Task: estimate the DFT (PBE) result for TaB2Se4 in P3m1.
Answer: cell volume V 147.6 Å³, number of atoms in the cell 7 and volume per atom 21.09 Å³

Task: estimate the CHGNet 0.3.0+D3(BJ) (machine-learned potential) result for BaCaTi2O6 in P4/mmm.
Answer: conventional cell volume 121.9 Å³ and number of formula units Z 1